Simulation summary

When orthorhombic SrCdCu₄O₆ (Pmm2) is calculated with DFT-PBEsol, the average distance from Cd to its 8 nearest neighbors is 2.543 angstrom.